Calculated properties

1. HfV2O6 [Pbcn]: r2SCANh unit-cell volume 364.3 Å³, number of atoms in the cell 36
2. Ti2ScN [R-3m]: optB88-vdW unit-cell volume (hexagonal axes, 12 atoms) 179.4 Å³
3. ThNb2O7 [Cmcm]: r2SCAN unit-cell volume (40 atoms) 538.0 Å³, volume per atom 13.45 Å³
4. GeZrS3O [Amm2]: PBE unit-cell volume (12 atoms) 227.6 Å³, volume per atom 18.97 Å³
5. Zr3Ta2Si3 [P63/mcm]: PBE unit-cell volume (16 atoms) 287.0 Å³
6. Co2Ni [C2/m]: PBEsol unit-cell volume (12 atoms) 124.3 Å³, volume per atom 10.36 Å³
7. VReB3 [Cmcm]: PBE unit-cell volume 175.6 Å³, number of atoms in the cell 20
8. SrAl2O4 [P21]: r2SCAN+D3(BJ) unit-cell volume (28 atoms) 378.7 Å³, volume per atom 13.52 Å³
9. ScGa2 [P6/mmm]: r2SCAN unit-cell volume (3 atoms) 52.47 Å³
10. MgHgF3 [Pm-3m]: PBEsol unit-cell volume (Z = 1) 63.77 Å³
11. Cs3Ta2BiO9 [P-3m1]: HSE06 unit-cell volume (Z = 1) 214.6 Å³
12. BaAgZn2 [Fm-3m]: WC unit-cell volume 368.4 Å³, number of formula units Z 4